cubic calcium titanium trioxide in Pm-3m, #221, neutral Ti_{Ca}, 40 atoms/cell by DFT (PBEsol) → highest spin magnetic moment among all atomic sites 1.412 Bohr magnetons